Sr3LaPd4 (#123)
functional: r2SCAN meta-GGA
ρλ along the worst axis: 27.7 ×10⁻¹⁶ Ω m²

Ti5Rh2In4 (Pbam)
functional: r2SCAN meta-GGA
ρλ along the worst axis: 48.3 ×10⁻¹⁶ Ω m²

Ta2NbC2 (#15)
functional: r2SCAN meta-GGA
ρλ along the worst axis: 26.4 ×10⁻¹⁶ Ω m²

Ta4ZnAlC2 (#187)
functional: r2SCAN meta-GGA
ρλ along the worst axis: 28.1 ×10⁻¹⁶ Ω m²

Ca3NiAl3Si2 (#189)
functional: r2SCAN meta-GGA
ρλ along the worst axis: 29.6 ×10⁻¹⁶ Ω m²

DyNi3Al9 (#155)
functional: r2SCAN meta-GGA
ρλ along the worst axis: 32.8 ×10⁻¹⁶ Ω m²

Ta3AlB8 (#191)
functional: r2SCAN meta-GGA
ρλ along the worst axis: 16.3 ×10⁻¹⁶ Ω m²

Pd4Au3 (C2/m)
functional: r2SCAN meta-GGA
ρλ along the worst axis: 13.6 ×10⁻¹⁶ Ω m²

ScHfIn (#107)
functional: r2SCAN meta-GGA
ρλ along the worst axis: 38.9 ×10⁻¹⁶ Ω m²

Sc2Cu2Al (#127)
functional: r2SCAN meta-GGA
ρλ along the worst axis: 18.3 ×10⁻¹⁶ Ω m²

MgRhZn (#38)
functional: r2SCAN meta-GGA
ρλ along the worst axis: 23.1 ×10⁻¹⁶ Ω m²

La3CoSn7 (#38)
functional: r2SCAN meta-GGA
ρλ along the worst axis: 92.1 ×10⁻¹⁶ Ω m²